Computed values

We ran r2SCAN+rVV10 on melt-quenched amorphous Al21.1Si11.3La5.3O62.3 (remark: a learned potential made the glass) and found that its mean Born charge (Al) is 2.77 e, its mean Born charge (La) is 3.93 e, its mean Born charge (O) is -1.85 e and its mean Born charge (Si) is 3.18 e.
When melt-quenched amorphous La35.3Zr3.9O60.8 is calculated with r2SCAN+rVV10 (remark: a learned potential made the glass), the mean Born charge (La) is 4.05 e, the mean Born charge (O) is -2.67 e and the mean Born charge (Zr) is 4.97 e.
When melt-quenched amorphous Al23.2Si9.5B5.3O61.9 is calculated with r2SCAN+rVV10 (remark: a learned potential made the glass), the mean Born charge (Al) is 2.75 e, the mean Born charge (B) is 2.21 e, the mean Born charge (O) is -1.71 e and the mean Born charge (Si) is 3.17 e.
We ran r2SCAN+rVV10 on melt-quenched amorphous silicon-arsenic-tellurium (33 at.% Si, 9 at.% As and 58 at.% Te) (remark: a learned potential made the glass) and found that its mean Born charge (As) is -0.06 e, its mean Born charge (Si) is 1.59 e and its mean Born charge (Te) is -0.87 e.
We ran r2SCAN+rVV10 on melt-quenched amorphous Si35.6O50.9N13.5 (remark: a learned potential made the glass) and found that its mean Born charge (N) is -1.97 e, its mean Born charge (O) is -1.68 e and its mean Born charge (Si) is 3.16 e.
When melt-quenched amorphous ZTO (Sn:Zn = 51:49) is calculated with r2SCAN+rVV10 (remark: a learned potential made the glass), the mean Born charge (O) is -2.07 e, the mean Born charge (Sn) is 4.02 e and the mean Born charge (Zn) is 2.19 e.
We ran r2SCAN+rVV10 on melt-quenched amorphous Ti23.7Pb14.5O61.8 (remark: a learned potential made the glass) and found that its mean Born charge (O) is -2.62 e, its mean Born charge (Pb) is 3.28 e and its mean Born charge (Ti) is 4.84 e.
When amorphous La71Ti15Y14 oxide is calculated with r2SCAN+rVV10 (remark: a learned potential made the glass), the mean Born charge (La) is 4.10 e, the mean Born charge (O) is -2.58 e, the mean Born charge (Ti) is 4.19 e and the mean Born charge (Y) is 3.77 e.